At the r2SCAN shifted to the HSE06 gap level, RbV5S8 [Cm] shows a refractive index at long wavelengths of 3.23, an electronic permittivity of 10.4, a refractive index at 589 nm of 3.52, a birefringence at long wavelengths of 0.274, a birefringence at 589 nm of 0.571 and an onset of direct absorption at 1 per μm of 1.48 eV.
According to r2SCAN+rVV10 shifted to the HSE06 gap, FrNa2NbSe4 [I-42m] has a refractive index at long wavelengths of 2.21, an electronic permittivity of 4.88, a refractive index at 589 nm of 2.42, a birefringence at long wavelengths of 0.004, a birefringence at 589 nm of 0.011 and an onset of direct absorption at 1 per μm of 2.57 eV.